Computed values

Compound  Symmetry  Theory  Result
NbVO4  I41/a  r2SCAN+U  volume magnetization μ_0M 0.38 T
EuCrF6  Fm-3m, No. 225  r2SCAN+U  volume magnetization μ_0M 0.74 T
Sc6MnRh5  Immm  DFT-r2SCAN  volume magnetization μ_0M 0.24 T; Fermi-level spin polarization 50 %
Ac2MgMnS6  P2_1/c, No. 14  DFT-r2SCAN  volume magnetization μ_0M 0.16 T
RbCe2O4  Cmcm  r2SCAN+U  volume magnetization μ_0M 0.095 T; Fermi-level spin polarization 100 %
NaTlOsF6  P312, No. 149  DFT-r2SCAN  volume magnetization μ_0M 0.14 T
C16H14Cl2CuN4S2  P21/c  r2SCAN+rVV10  volume magnetization μ_0M 0.027 T
CaNiPuS3  Cmcm, No. 63  DFT-r2SCAN  volume magnetization μ_0M 0.38 T; Fermi-level spin polarization 100 %
Ba10Ag4Au  R-3m, No. 166  DFT-r2SCAN  volume magnetization μ_0M 0.014 T
USn2F8  C2/m, No. 12  r2SCAN+rVV10  volume magnetization μ_0M 0.15 T
CoIr4Ga3  I4/mmm, No. 139  DFT-r2SCAN  volume magnetization μ_0M 0.27 T; Fermi-level spin polarization 22 %
Tl2Pb2OsO6  C2/m, No. 12  DFT-r2SCAN  volume magnetization μ_0M 0.12 T; Fermi-level spin polarization 100 %
CoVS2  Pnma, No. 62  DFT-r2SCAN  volume magnetization μ_0M 0.005 T; Fermi-level spin polarization 90 %
Cu2MnGaS4  I-42m, No. 121  DFT-r2SCAN  volume magnetization μ_0M 0.31 T; Fermi-level spin polarization 100 %
Co2NiPd6  C2/m, No. 12  DFT-r2SCAN  volume magnetization μ_0M 0.66 T; Fermi-level spin polarization -67 %
MnSi4P4  P1  DFT-r2SCAN  volume magnetization μ_0M 0.079 T; Fermi-level spin polarization -100 %